Computed values

* tetragonal SrO₂ (I4/mmm): r2SCAN meta-GGA self-trapping energy of the hole polaron 1.01 eV, self-trapped hole level depth 2.78 eV